Simulation summary

LDA run on Mn2GeTe4 in I-42m finished: net moment = 0.00 μB/formula unit
HSE06 run on Co3N in P6322 (remark: other calculations of this phase find no net moment) finished: net moment = 6.05 μB/formula unit
vdW-DF-cx run on GaSe in C2/c finished: magnetic moment per formula unit = 0.00 μB
r2SCAN+rVV10 run on TiS2 in R-3m finished: magnetic moment = 0.00 μB/formula unit
r2SCAN run on Mn3B in Pnma finished: magnetic moment = 0.00 μB per formula unit
PBE run on KCo4Sb12 in Im-3 finished: total magnetic moment per formula unit = 0.00 μB
r2SCAN+rVV10 run on Zr2Cr3Ni in Cmcm finished: magnetic moment = 2.27 μB per formula unit
PBE run on Ba2AuAs in Fm-3m finished: total spin moment = 0.00 μB/formula unit
LDA run on Co2PBr in P3m1 (remark: another spin order may be lower) finished: magnetic moment = 1.34 μB per formula unit
r2SCAN+U run on La14Cr14O39 in C2 finished: magnetic moment = 0.00 μB per formula unit
PBE run on LaAuO in R-3m finished: magnetic moment per formula unit = 0.00 μB
HSE06 run on Zn4SeS3 in P-43m finished: total magnetic moment = 0.00 μB/formula unit
LDA run on Fe10CoPt in P-1 (remark: another spin order may be lower) finished: magnetic moment = 28.15 μB/formula unit
r2SCAN+rVV10 run on CrCl2 in C2/m finished: total magnetic moment = 0.00 μB/formula unit
HSE06 run on Ag2BaSiO4 in I-42m finished: magnetic moment = 0.00 μB/formula unit
HSE06 run on MnFeCo3Ni3 in C2/m (remark: another spin order may be lower) finished: net moment = 14.87 μB/formula unit